Simulation summary

crystal; symmetry; method; remark; result; measured
alpha-O4Sr2V; -; r2SCAN; the magnetic order is undecided; "max. atomic moment 0.79 Bohr magnetons; net magnetization 0.13 T; Fermi-level spin polarization magnitude 99 %; ferromagnetic stabilization energy relative to the lowest competing magnetic order 0.0 meV per magnetic atom"; -
FePV; Pnma; r2SCAN; -; "max. atomic moment 0.66 Bohr magnetons; net magnetization 0.00 T; Fermi-level spin polarization magnitude 0.0 %; ferromagnetic stabilization energy relative to the lowest competing magnetic order -7 meV per magnetic atom"; -
Cs4EuSe6Si2; C2; PBE; -; "max. atomic moment 6.88 Bohr magnetons; net magnetization 0.17 T; ferromagnetic stabilization energy relative to the lowest competing magnetic order 0.0 meV per magnetic atom"; -
CsFeS3Sn; Fmm2; r2SCAN; -; "max. atomic moment 3.34 Bohr magnetons; net magnetization 0.00 T; ferromagnetic stabilization energy relative to the lowest competing magnetic order -417 meV per magnetic atom"; -
ClFeO3Pb2; P2/m; PBE+U; -; "max. atomic moment 3.69 Bohr magnetons; net magnetization 0.00 T; ferromagnetic stabilization energy relative to the lowest competing magnetic order -207 meV per magnetic atom"; -
O7Ru2Sm2 pyrochlore; -; r2SCAN; "4f moments left out; the magnetic order is undecided"; "max. atomic moment 1.18 Bohr magnetons; net magnetization 0.00 T"; -
AlGeV6; Pm-3; r2SCAN; -; "max. atomic moment 0.29 Bohr magnetons; net magnetization 0.26 T; Fermi-level spin polarization magnitude 25 %"; -
AgCl8Fe2; C2/m; r2SCAN+U; -; "max. atomic moment 4.06 Bohr magnetons; net magnetization 0.00 T; ferromagnetic stabilization energy relative to the lowest competing magnetic order -3 meV per magnetic atom"; -
sodium manganese trifluoride; R3; r2SCAN; -; "max. atomic moment 4.20 Bohr magnetons; ferromagnetic stabilization energy relative to the lowest competing magnetic order -8.1 meV per magnetic atom"; -
Hf4N5U; I4/m; r2SCAN; -; "max. atomic moment 1.03 Bohr magnetons; net magnetization 0.00 T; Fermi-level spin polarization magnitude 0.0 %; ferromagnetic stabilization energy relative to the lowest competing magnetic order -13 meV per magnetic atom"; -
NFO; Imma; r2SCAN+U; -; max. atomic moment 3.96 Bohr magnetons; NiFe2O4 (inverse spinel, Fd-3m): ordered moment 4.86 μB (for Fe, tetrahedral A site, neutron diffraction)
O4TiV; Cmc21; r2SCAN+rVV10; the magnetic order is undecided; "max. atomic moment 0.70 Bohr magnetons; net magnetization 0.17 T"; -